With PBEsol, we obtain for Pt₂Pd₂Cd (Immm, no. 71) (remark: doubtful: it relaxed to a cell whose proportions differ from the given one's by over 8%) a cell volume V (Z = 2) of 154.4 Å³. Calculations on Zn₂GeTiP₄ (I-4, no. 82) with r2SCAN yield a cell volume of 328.0 Å³ and a number of formula units Z of 2. Calculations on Fe(CH₆N₄S)₂(SCN)₂ (P-1, no. 2) with r2SCAN+rVV10 yield a unit-cell volume (31 atoms) of 329.5 Å³. With CHGNet 0.3.0 (machine-learned potential), we obtain for C-type Gd₂O₃ a volume of the conventional unit cell (80 atoms) of 1284 Å³. With MACE-MPA-0 (machine-learned potential), we obtain for UMn₄Al₈ (I4/mmm, no. 139) a unit cell volume (26 atoms) of 389.3 Å³. With r2SCAN, we obtain for InB3AsBi3 (Amm2) a volume of the conventional unit cell (16 atoms) of 366.0 Å³. With LDA, we obtain for ScGeBiTe₄ (R3m, no. 160) a unit cell volume (hexagonal axes, Z = 3) of 605.1 Å³. With r2SCAN, we obtain for Mo₂₃Rh₄Al₃ (P4/mmm, no. 123) a unit cell volume (60 atoms) of 910.8 Å³. Calculations on MgSeO3 (Pnma) with r2SCAN yield a volume of the conventional unit cell of 276.0 Å³, a number of formula units Z of 4 and a volume per atom of 13.80 Å³. With PET-OMat-S (machine-learned potential), we obtain for GeSiC₂ (R3m, no. 160) a unit cell volume (hexagonal axes, 12 atoms) of 141.5 Å³. With r2SCAN+rVV10, we obtain for SrAuIn (Pnma, no. 62) a unit cell volume (Z = 4) of 309.2 Å³. Calculations on ScLu₂TaO₇ (Cmcm, no. 63) with PBEsol yield a volume of the conventional unit cell (44 atoms) of 538.1 Å³.